First-principles data

[r²SCAN] Zn2TiO4(100) (P4322, No. 95), top layer half a plane of Zn, then 2 O: average surface stress (fxx + fyy)/2 (positive in tension) = 0.4 N/m
[HSE06] MgLa3O (Pmmm): formation enthalpy = -1.15 eV per atom
[EV93] Fe8Ag (I4/mmm, No. 139): calculated VBM–CBM gap = 0.00 eV
[r2SCAN+rVV10] Fr2AgAlI6 (Fm-3m, No. 225): ΔE_hull = 68 meV/atom, crystallographic density Dx = 5.74 g/cm^3, formation energy per atom including spin-orbit coupling = -1.026 eV per atom
[r2SCAN+U shifted to the HSE06 gap] CsNaFeO3 (Cmcm, No. 63): index of refraction for a-polarized light (589 nm) = 2.14, n (E ∥ b, λ = 589 nm) = 2.07, nc(589 nm) = 3.10
[r²SCAN] Na5SiAs3 (P21/c, No. 14): B/G ratio = 1.81, longitudinal sound velocity = 4.16 km/s, shear sound velocity = 2.35 km/s, average acoustic velocity = 2.61 km/s, characteristic Debye temperature Θ = 275 K, minimum phonon thermal conductivity = 0.62 W/(m K)
[r²SCAN] AlZr6N8 (Fm-3m, No. 225): width of the transparency window above the lowest plasmon = 0.26 eV, width of the photon-energy interval showing hyperbolic behaviour = 0.00 eV, C* value in CIELAB colour space = 12, CIELAB lightness = 39, colour coordinate a* = 1, CIE b* = -12
[r²SCAN] CaIn5Ga (P4/mmm, No. 123): second-order elastic constant C11 = 61.1 GPa, second-order elastic constant C12 = 28.4 GPa, second-order elastic constant C13 = 38.5 GPa, second-order elastic constant C33 = 57.3 GPa, second-order elastic constant C44 = 11.5 GPa, second-order elastic constant C66 = 12.5 GPa
[r2SCAN + spin-orbit coupling] InGaAsP (R3m, No. 160) (remark: The undoped crystal's own electrons and holes change the coefficient by 10 μV/K or more up to 10¹⁸ per cm³ at 600 K and up to 10¹⁹ at 900 K, and the second set's often at heavier doping and lower temperature too. Those values, of which some even have their sign reversed, hang on the gap, and on giving electrons and holes the same relaxation time. r2SCAN usually makes a gap too narrow. HSE06 gives these bands a gap of 0.61 eV): S (undoped, 300 K) = -268 μV/K, S (undoped, 600 K) = -161 μV/K, S (undoped, 900 K) = -116 μV/K
[r²SCAN] InAl2B2N5 (Imm2), -1.5% uniaxial strain along [001]: lowest optical phonon frequency at Γ (imaginary shown as negative) = 135.7 cm⁻¹
[DD-PBE0] Si20H46N2O2Zn2 (P-1, No. 2): calculated direct band gap = 5.474 eV
[r2SCAN+D3(BJ)] Pd7Al3(110) (C2/m, No. 12), 7.7-Å-thick slab (remark: doubtful: it includes the strain energy of another functional's geometry): γ_surf = 2.18 J/m2